- RhTiZn (P4mm, #99): r²SCAN total magnetic moment 0.00 μB per formula unit
- ErIrIn (P-62m): r²SCAN (remark: 4f moments left out) total magnetic moment 0.00 μB per formula unit
- TiAg2 (Cmcm): r²SCAN (remark: not the ground state) total magnetic moment 0.73 μB per formula unit
- Br$_3$Fe$_2$N$_3$P$_2$ (P1, #1): PBEsol+SOC total magnetic moment 0.01 μB per formula unit
- AsBeNa (P4/nmm, #129): GGA-PBE total magnetic moment 0.00 μB per formula unit
- BeGeTi (P4/nmm, #129): r²SCAN total magnetic moment 0.00 μB per formula unit
- K$_2$ScTe$_2$ (P$\bar{3}$m1, #164): r2SCAN+rVV10 total magnetic moment 0.00 μB per formula unit
- sulvanite Cu$_3$S$_4$V: r²SCAN total magnetic moment 0.00 μB per formula unit
- CdGa$_4$SSb$_4$ (Cm, #8): r2SCAN+rVV10 total magnetic moment 0.00 μB per formula unit
- Fe$_3$GaZr$_2$ (P6$_3$/mmc, #194): r²SCAN total magnetic moment 0.00 μB per formula unit
- As$_2$MnO$_2$Sr$_2$Zn$_2$ (I4/mmm, #139): r²SCAN (remark: the magnetic order is undecided) total magnetic moment 4.85 μB per formula unit
- Mn3(CO3)F5 (P-62m): r2SCAN+U total magnetic moment 0.00 μB per formula unit
- CY$_5$ (I4/m, #87): r²SCAN total magnetic moment 0.00 μB per formula unit
- GeNbY (I4/mmm, #139): r²SCAN total magnetic moment 0.00 μB per formula unit
- Au3Tl2Bi (P3m1): GGA-PBE total magnetic moment 0.00 μB per formula unit
- BaGa$_2$N$_4$Zn$_2$ (P4$_2$/m, #84): r²SCAN total magnetic moment 0.00 μB per formula unit
- NiAsP (P213): r²SCAN total magnetic moment 0.00 μB per formula unit
- I$_2$La$_2$S (R$\bar{3}$m, #166): r2SCAN+rVV10 total magnetic moment 0.00 μB per formula unit
- N$_3$Ti$_2$Zn (C2/m, #12): r²SCAN total magnetic moment 0.00 μB per formula unit
- AgBr$_2$Cl$_4$Cs$_2$Pb (I4/mmm, #139): r2SCAN+rVV10 total magnetic moment 0.00 μB per formula unit
- RuIrO5 (P4/nmm): r2SCAN+rVV10 total magnetic moment 0.00 μB per formula unit
- CaIr$_4$Y (P6$_3$mc, #186): r²SCAN total magnetic moment 0.00 μB per formula unit
- GdRu2Ge2 (I4/mmm): r²SCAN (remark: doubtful) total magnetic moment 7.18 μB per formula unit
- Cr$_2$Pt$_9$Ti (P4/mmm, #123): GGA-PBEsol total magnetic moment 5.51 μB per formula unit
- double perovskite Ca$_2$InO$_6$Sb: r²SCAN total magnetic moment 0.00 μB per formula unit
- YMnCo4 (F-43m): r²SCAN total magnetic moment 10.09 μB per formula unit
- AuCuV$_2$ (P4mm, #99): r²SCAN total magnetic moment 0.00 μB per formula unit
- La4HfN5 (I4): r²SCAN total magnetic moment 0.00 μB per formula unit
- EuAuSi (I41md): r²SCAN total magnetic moment 0.00 μB per formula unit
- SrMg2As2 (I4/mmm): r²SCAN total magnetic moment 0.00 μB per formula unit
- Ni4Si (Cmmm): r²SCAN (remark: the magnetic order is undecided) total magnetic moment 0.93 μB per formula unit
- CaCu$_2$Ge$_2$K$_2$Se$_6$ (C2, #5): r²SCAN total magnetic moment 0.00 μB per formula unit